When a largely disordered Lu₃Cu electrode on hafnium oxide, interfacial oxygen 4.5 nm⁻² is calculated with r²SCAN with HSE06 band edges (remark: a learned potential made the glass; doubtful), the Schottky barrier height for holes is 4.603 eV. We ran r²SCAN with HSE06 band edges on a TaZr electrode on alumina (remark: a learned potential made the glass; doubtful) and found that its Schottky barrier height for holes is 4.672 eV.